Computed values

At the r²SCAN level, CsCl-type HoRh shows a resistivity ρ at 300 K of 6 uOhm cm.
According to GGA-PBEsol, BaSrAg2Zn2 (P-3m1) has a resistivity ρ at 300 K of 20 uOhm cm.